Computed values

* Cd3Zn2Se2Te3 (Imm2), +1% biaxial strain in the (010) plane: r2SCAN (remark: without LO-TO splitting) highest-frequency Γ mode without LO–TO splitting 195 1/cm